Calculated properties

Crystal; Space group; Functional; Magnitude of the spin contribution to the manganese magnetic moment in the presence of SOC [μ_B]
hexagonal MnIrGe; P-62m; r2SCAN; 3.85